Computed values

tetragonal Ca₂IrAgC in P4/mmm was studied in GGA-PBEsol, where its cell volume equals 98.00 Å³, its number of atoms in the cell equals 5 and its volume per atom equals 19.60 Å³.
orthorhombic ordered In₀.₅Al₀.₅N in Pmn2₁ was studied in GGA-PBE, where its unit-cell volume (8 atoms) equals 104.6 Å³.
Ga2Al3P3Se3 in Pmc21 was studied in r2SCANh, where its cell volume V (22 atoms) equals 494.3 Å³.
Within r2SCAN+D3(BJ), trigonal In₅Ga₃Te₈ in P3m1 is found to have a volume of the unit cell of 542.4 Å³, a number of formula units Z of 1 and a volume per atom of 33.90 Å³.
Within r2SCAN+rVV10, orthorhombic CdBeTe₂ in Pna2₁ is found to have a unit cell volume of 444.3 Å³, a number of atoms in the cell of 16 and a volume per atom of 27.77 Å³.
Within SevenNet-l3i5 (machine-learned potential), monoclinic Ga₅N₂PAs₂ in Cm is found to have a volume of the unit cell (Z = 2) of 350.4 Å³ and a volume per atom of 17.52 Å³.
tetragonal Ga₂AlN₃ in I-4m2 was studied in PET-OMat-S+D3(BJ) (machine-learned potential), where its unit cell volume equals 133.6 Å³, its number of atoms in the cell equals 12 and its volume per atom equals 11.14 Å³.
orthorhombic TbOF in Cmme was studied in r2SCAN-L, where its conventional cell volume (12 atoms) equals 143.9 Å³.
cubic Cs₃Ir₄Sn₄ in I-43m was studied in r2SCAN+rVV10, where its unit-cell volume equals 574.2 Å³ and its number of formula units Z equals 2.
monoclinic Li₃NiCoMnO₆ in C2 was studied in r2SCAN+rVV10, where its volume of the unit cell (Z = 2) equals 197.5 Å³.
Within r²SCAN, zircon-type scandium orthophosphate is found to have a volume of the conventional unit cell of 251.3 Å³ and a number of formula units Z of 4.
Within GGA-PBEsol, tetragonal NbP (niobium phosphide) in I4₁md is found to have a conventional cell volume (Z = 4) of 124.4 Å³.